MACE-MPA-0 (machine-learned potential) gives rhombohedral In2CS in R3m, No. 160 a conventional cell volume (hexagonal axes) of 254.9 Å³ and a number of atoms in the cell of 12. rVV10 predicts that MgBr2 in P-3m1 has a unit-cell volume of 81.06 Å³ and a number of formula units Z of 1. r2SCAN predicts that tetragonal ruthenium iridium germanide RuIr2Ge7 in I4/mmm, No. 139 has a unit cell volume of 656.4 Å³ and a number of atoms in the cell of 40. r2SCAN predicts that tetragonal divanadium phosphide (V2P) in I4/mcm, No. 140 has a cell volume of 149.1 Å³ and a number of atoms in the cell of 12. CAM-B3LYP predicts that monoclinic strontium calcium indium arsenide Sr2CaIn2As4 in C2/m, No. 12 has a cell volume (18 atoms) of 542.8 Å³. HSE06 predicts that MgBAsO4 in Pnma has a cell volume of 350.6 Å³ and a number of atoms in the cell of 28. PET-MAD-S 1.6 (machine-learned potential) predicts that monoclinic Sr-Rh-Au compound Sr8RhAu2 in C2/m, No. 12 has a volume of the conventional unit cell (Z = 2) of 902.1 Å³. MACE-MPA-0 (machine-learned potential) gives cinnabar mercury telluride a unit-cell volume (Z = 3) of 200.3 Å³.